DFT results

Al4SeS3Cl4 in P3m1 by rSCAN (remark: doubtful: it includes the strain energy of another functional's geometry) -> alloy formation enthalpy from the P3m1 parent compounds AlSCl and AlSeCl 1.933 meV per atom